LaTi<sub>4</sub>S<sub>8</sub> (R-3m) / r2SCAN, quasi-harmonic to first order, at constant pressure, with the electrons' part, if any / constant-pressure heat capacity C<sub>p</sub> at 300 K computed with the r2SCAN functional: 299 J/(mol K)
α-NbO<sub>2</sub> (I4<sub>1</sub>/a) / r2SCAN, quasi-harmonic to first order, at constant pressure, with the electrons' part, if any / constant-pressure heat capacity C<sub>p</sub> at 300 K computed with the r2SCAN functional: 57.6 J/(mol K) [measured: heat capacity = 57.5 J/(mol K) (298 K)]